With r2SCAN meta-GGA, we obtain for Ba3Os2Tc2O12 [R-3m] a density of 7.85 g/cm³, an energy above competing phases of 67 meV/atom and a cohesive energy of 5.64 eV/atom.